Computed values

Task: estimate the r²SCAN result for AlLaSn [I4/mmm] (remark: doubtful).
Answer: resistivity from phonons at 300 K (in the basal plane) 56.63 μΩ cm, resistivity from phonons at 300 K (along c) 83.80 μΩ cm, electron-phonon coupling constant λ 0.682 and electrons' mean free path at 300 K 3.876 nm

Task: estimate the r2SCAN+rVV10 result for Br₄InNaTl₂ [P2/m, #10].
Answer: mean Bader basin volume (Na) 10.4 Å³, mean Bader basin volume (Tl) 32.8 Å³, mean Bader basin volume (In) 29.9 Å³ and mean Bader basin volume (Br) 40.1 Å³

Task: estimate the SevenNet-0 (machine-learned potential) result for BaCaNi [P2₁/m, #11] (remark: doubtful: it relaxed to a cell whose proportions differ from the given one's by over 8%).
Answer: lowest optical phonon at the zone centre (negative if imaginary) -68.71 cm⁻¹

Q: What does r2SCAN+rVV10 give for PbAc2I2 [R-3m]?
A: The quadrupole coupling size (I) is 61.7 MHz and the highest NQR line (I) is 18.5 MHz.

Q: What does r2SCAN+rVV10 give for Ba₂MnS₅Zr [Cmc2₁, #36]?
A: The bulk modulus is 50 GPa.

Task: estimate the r²SCAN result for AgCuIn2Te4 [I-42m] (remark: doubtful: the gap is so narrow that the bands may be inverted).
Answer: mean electron effective mass 0.03 m_e

Q: What does r2SCAN+rVV10 with HSE06 band edges give for the MoTe₂(0001) [P6₃/mmc]/ZrO₂(101) [P4₂/nmc] heterojunction?
A: The valence offset (film less substrate) is 2.55 eV and the conduction offset (film less substrate) is -1.93 eV.

Q: What does r²SCAN give for CCo₂La₂Zn₂ [C2/m, #12]?
A: The quadrupole coupling size (Co) is 19.5 MHz, the highest NQR line (Co) is 4.01 MHz, the field gradient Vzz (Zn) is 4.39 ×10²¹ V/m², the field gradient's asymmetry (Zn) is 0.72, the quadrupole coupling size (Zn) is 12.9 MHz and the highest NQR line (Zn) is 3.58 MHz.

Task: estimate the r2SCAN+rVV10 result for Np₃Rb₄SbTe₈ [R3̄m, #166].
Answer: volume 38.4 Å³/atom

Task: estimate the r2SCAN+rVV10 result for Ga₇Te₁₀ [R32, #155] (T/K = 600).
Answer: cubic forces at classical thermal displacements percent of harmonic 27, four phonon percent of heat carrying phonons scattering 23 and tunnelling percent of conductivity 20

Q: What does r2SCAN + SOC give for t-FeLiO₂ [Pna2₁, #33]?
A: The magnetic anisotropy constant is 0.053 MJ/m³ and the magnetic anisotropy energy is 0.015 meV per magnetic atom.

Q: What does r2SCAN+rVV10 give for MgAl₂O₄(100) [Fd3̄m] on a Cu₃TaTe₄(100) [P4̄3m] substrate, fit 2?
A: The shortest distance across is 2.06 Å.

Q: What does r²SCAN give for MgPtCu2 [I-4m2]?
A: The absorption of a small sphere in water (400 to 700 nm) is 21 μm²/μm³ and the absorption of a small sphere in water (700 to 1350 nm) is 4.2 μm²/μm³.

Q: What does r2SCAN+U give for AuNiO₂ [P6₃/mmc, #194]?
A: The magnetisation is 0.28 T and the spin polarisation at Fermi level is 32 %.

Q: What does HSE06 give for AgInLiTaTe₄ [P222, #16]?
A: The calculated band gap is 0.00 eV.

Task: estimate the r2SCAN+D3 result for tolbachite (CuCl2) [C2/m] (remark: in its own antiferromagnetic order).
Answer: net magnetic moment 0.00 μB/atom

Q: What does r²SCAN give for a neutral Zr vacancy defect (VZr) in Al₄C₅Zr₂ [R3̄m, #166] (at the Zr-rich extreme)?
A: The unrelaxed formation energy is 9.67 eV and the change of net moment is 0.0 μB.

Task: estimate the r2SCAN+rVV10 result for P63/mmc Ti2AlC(0001) on Pm-3n Nb3Te(110).
Answer: work of separation 3.90 J/m², shortest distance across 2.56 Å and contact potential 0.69 eV

Task: estimate the r²SCAN result for IrPd₄Pt₁₅ [P4/mmm, #123].
Answer: sizes of spin moments (with spin-orbit coupling, Ir) 0.00 μB, sizes of spin moments (with spin-orbit coupling, Pd) 0.00 μB, sizes of spin moments (with spin-orbit coupling, Pt) 0.00 μB and net spin moment (with spin-orbit coupling) 0.00 μB per formula unit

Task: estimate the r²SCAN result for Gd4Zr3O12 [P-1].
Answer: distance to the next valence band of its spin 0.01 eV

Q: What does r²SCAN give for Al₄As₃Ga₄P₅ [Pmm2, #25] (pressurized to 2 GPa)?
A: The volume is 20.8 Å³/atom.

Q: What does r²SCAN give for C₂InZr₃ MAX phase?
A: The resistivity times mean free path along worst axis is 69.6 ×10⁻¹⁶ Ω m².

Task: estimate the PBEsol result for NbPd₂ [Immm, #71] ((001) biaxial strain, ε = -1.2%).
Answer: density of states within about 0.2 eV of the Fermi level 0.601 states/eV per atom, mean Fermi velocity 5.690 10⁵ m/s, energy relative to the unstrained cell 5.622 meV/atom and mean in-plane stress, positive in tension -4.981 GPa

Task: estimate the r2SCAN+rVV10 result for I4/mcm Cr5B3(001) on I41/a SrZnF4(001) (remark: this method failed a lab check: work of separation).
Answer: work of separation 1.31 J/m²